{"formula": "zinc monoxide (ZnO)", "case": "sulfur incorporated on the oxygen sublattice complexed with tin incorporated on the zinc sublattice", "xc": "r²SCAN", "transition level above valence band (+2/0) [eV]": 1.50}